First-principles data

| formula | space group | theory | result |
|---|---|---|---|
| cubic TiNiRuGa | F-43m | DFT (r2SCAN) | ΔE_hull 38 meV/atom; cohesive energy (E_coh) 5.21 eV atom⁻¹; N(E_F) 0.52 per eV per atom; unenhanced Sommerfeld coefficient γ 4.96 mJ/(mol K²); ρ_calc 8.67 g/cm³ |
| triclinic BaAg2IrBr8 | P-1 | r²SCAN+rVV10 | ΔE_hull 49 meV/atom; cohesive energy (E_coh) 3.21 eV atom⁻¹; N(E_F) 0.56 per eV per atom; unenhanced Sommerfeld coefficient γ 15.7 mJ/(mol K²); ρ_calc 5.79 g/cm³; E_form (SOC) -0.874 eV atom⁻¹ |
| orthorhombic Sc3Ru | Cmcm | DFT (r2SCAN) | ΔE_hull 26 meV/atom; cohesive energy (E_coh) 4.95 eV atom⁻¹; N(E_F) 0.87 per eV per atom; unenhanced Sommerfeld coefficient γ 8.20 mJ/(mol K²); ρ_calc 4.66 g/cm³ |
| LaAu3Ga4 | P4/mmm | DFT (r2SCAN) | ΔE_hull 18 meV/atom; cohesive energy (E_coh) 3.74 eV atom⁻¹; N(E_F) 0.43 per eV per atom; unenhanced Sommerfeld coefficient γ 8.16 mJ/(mol K²); ρ_calc 10.35 g/cm³; E_form (SOC) -0.573 eV atom⁻¹ |